r²SCAN predicts that MnPt$_{8}$Ga$_{2}$ (No. 12) has a largest magnetic moment from the spin density integrated over an atomic sphere of 4.05 μ_B. PBEsol predicts that $\mathrm{Cu_{Sb}}$ in rhombohedral elemental antimony (on 1 of 32 sublattice sites) has a lattice parameter along the a axis of 4.262 Å, a c lattice constant of 11.06 Å, a mean dopant-site bond length (CN = 6) of 2.826 Å and a ΔV/V (per-atom volumes) of -2.602 %. r²SCAN predicts that Ni$_{3}$Pt$_{12}$Al (No. 123) has a ⟨q$_{Bader}$⟩(Ni) of 0.55 e, a ⟨q$_{Bader}$⟩(Pt) of -0.32 e and a ⟨q$_{Bader}$⟩(Al) of 2.22 e. r2SCAN+SOC predicts that MoSe3SBr (P-1) has a spin-orbit-induced spin splitting in the valence band of 0.00 meV, a linear-in-k valence-band spin-splitting parameter of 0.00 eV Å, a conduction-electron spin splitting of 0.00 meV and a coefficient α of the linear-in-k spin splitting in the conduction band of 0.00 eV Å. DD-RSH-CAM gives $\mathrm{F_{O}}$ in Au$_{2}$O(SeO$_{3}$)$_{2}$ (No. 32) (2a site at (0, 0, 0.69)) (remark: further charges may be stable) a charge-state transition level (+/0) referenced to the VBM of 2.21 eV, a donor ionization energy (+/0) of 1.94 eV, an acceptor ionization energy (0/-) of 3.06 eV and a charge-state transition level (0/-) under the CBM of 1.10 eV. r2SCAN+rVV10 predicts that BaCeAg$_{2}$Br$_{8}$ (No. 2) has a centroid of the occupied Ce 4f PDOS (E$_{VBM}$ = 0) of -1.60 eV, an occupation n_4p per Br atom of 5.4 and a centroid of the occupied Br 4p PDOS (E$_{VBM}$ = 0) of -2.33 eV. r²SCAN gives SiO$_{2}$ (silicon(IV) oxide) (No. 19) an electron effective mass for density of states calculations of 0.56 m_e, an effective density of states at the conduction band edge at 300 K of 1e+19 cm^-3, an E$_{CB2}$ − E$_{CB1}$ of 0.00 eV, an effective mass of a hole (m*$_{h}$) of 5.5 m_e, a hole density-of-states effective mass of 7.9 m_e and a VB effective density of states at 300 K of 5.6e+20 cm^-3. r2SCAN+rVV10 with HSE06 band edges predicts that R-3c RhF3(01-12) on Pmc21 AlInN2(010) [wurtzite (10-10)] has a VBO (RhF$_{3}$ − AlInN$_{2}$) of -0.741 eV and a CBO (RhF$_{3}$ − AlInN$_{2}$) of -0.0535 eV. HSE06 gives Na2CdGe2S6 (Cc) a computed smallest valence-to-conduction band separation at the same k-point of 3.45 eV. r2SCAN with HSE06 band edges predicts that $\mathrm{Ga_{Ge}}$ in antifluorite dimagnesium germanide (No. 225) (optimal growth conditions for forming the defect) has a formation energy with the Fermi level at midgap of 0.30 eV. r2SCAN+rVV10 with HSE06 band edges gives $\mathrm{V_{N}}$ in ThNBr (thorium nitride bromide) (No. 129) (remark: further charges may be stable) a charge-state transition level (3+/2+) referenced to the VBM of 1.26 eV, a charge-state transition level (3+/2+) under the CBM of 2.36 eV, a charge-state transition level (2+/+) referenced to the VBM of 2.18 eV and a charge-state transition level (2+/+) under the CBM of 1.45 eV. r2SCAN+rVV10 predicts that Tl2Rh2USe6 (No. 12) has a partial DOS of Tl 6s states at E$_{F}$ per eV and Tl atom of 0.013, a partial DOS of Tl 6p states at E$_{F}$ per eV and Tl atom of 0.22, a partial DOS of Rh 4d states at E$_{F}$ per eV and Rh atom of 0.33, a partial DOS of U 6d states at E$_{F}$ per eV and U atom of 0.049, a partial DOS of U 5f states at E$_{F}$ per eV and U atom of 0.97 and a partial DOS of Se 4p states at E$_{F}$ per eV and Se atom of 0.11. r²SCAN predicts that Hf$_{5}$Ge$_{4}$ (No. 62) (temperature: 600 K) has a phonon frequency below which 50% of the heat is carried of 45 cm⁻¹ and a phonon frequency below which 90% of the heat is carried of 92 cm⁻¹. r²SCAN gives Zr3Fe8Ga (R3m) a partial DOS of Zr 4d states at E$_{F}$ per eV and Zr atom of 0.48, a partial DOS of Fe 3d states at E$_{F}$ per eV and Fe atom of 0.45, a partial DOS of Ga 4s states at E$_{F}$ per eV and Ga atom of 0.045 and a partial DOS of Ga 4p states at E$_{F}$ per eV and Ga atom of 0.40. rev-vdW-DF2 predicts that Ta2WSnS8 (Cm) (at 2 GPa) has an average DOS within approximately ±0.4 eV of the Fermi level of 0.387 states/eV per atom. r2SCAN with HSE06 band edges predicts that a-SiO$_{2}$ with a Cr overlayer (remark: a learned potential made the glass; doubtful) has a p-type SBH of 5.182 eV.